{"formula": "Mn2O(PO4)", "sg": "Pnnm", "xc": "HSE", "sizes of the largest moments within atomic spheres (Mn) [μB]": 4.05}
{"formula": "Sr₃US₆", "sg": "R-3c", "case": "absolute temperature 600 K", "xc": "r2SCAN+rVV10", "frequency below which heat is carried in 100 nm grains (50%) [cm-1]": 43, "frequency below which heat is carried in 100 nm grains (90%) [cm-1]": 289}
{"formula": "YMnW₂O₈", "sg": "P-1", "xc": "r2SCAN+U", "elastic constant (C24) [GPa]": 10.8, "elastic constant (C25) [GPa]": -16.5, "elastic constant (C26) [GPa]": -5.7, "elastic constant (C34) [GPa]": 10.0, "elastic constant (C35) [GPa]": -0.2, "elastic constant (C36) [GPa]": -1.5}
{"formula": "Li2S·5H2O", "sg": "Cmcm", "xc": "HSE", "calculated band gap [eV]": 5.36}
{"formula": "ZrAsF", "sg": "P-3m1", "xc": "r2SCAN+rVV10", "formation energy [eV per atom]": -1.90}
{"formula": "Ti2V3Si4", "sg": "P21/c", "xc": "SevenNet-0 (machine-learned potential)", "formation energy [eV per atom]": -0.71}
{"formula": "CsKPuBr6", "sg": "P-31c", "xc": "r2SCAN+rVV10", "energy above hull [meV/atom]": 75, "cohesive energy [eV/atom]": 3.37, "density [g/cm³]": 3.90, "formation energy with spin-orbit coupling [eV/atom]": -1.793}
{"formula": "Mg6ZnFeO8", "sg": "Cmmm", "xc": "r2SCAN+U", "energy above hull [meV/atom]": 20, "density [g/cm³]": 4.32}